crystal, space group, system, method, E_vac − EF [eV]
MnNi3Ga(010) surface, C2/c, 12.9 Å film, PBEsol, 4.63
Zr3Pd4Bi2Sb2, I-42m, "(101) surface, ending in Pd over ZrSb", r²SCAN, 3.97
SmMo6S8, R-3, (01-12) surface, r²SCAN, 5.13
ZrGeSi(001) surface, Cmcm, -, r²SCAN, 4.25
YPtAl(010) surface, Pnma, 4.4 Å film, vdW-DF2, 3.99
BaPd2Sn(101) surface, Pnma, -, r²SCAN, 2.61
Mg3Mo2Al18, Fd-3m, "(110) surface, ending in Mg2MoAl3 (out of Mg2MoAl4) over 3 Al", r²SCAN, 3.95
Hf4TiZn5, P4/mmm, "(101) surface, 6.3 Å film", BEEF-vdW, 4.31
Sc2InN(10-10) surface, P63/mmc, 5.6 Å film, PBEsol, 3.82
V5Cr, Cmmm, (151) surface, r2SCAN+rVV10, 4.38
MnRhTe, -, "(110) slab, about 11 Å thick (on the ordered crystal's own axes), with Ni for the outermost Mn", PBEsol, 4.52
Nb3Ni2Si3, Cmcm, "(130) surface, no spin", r²SCAN, 4.56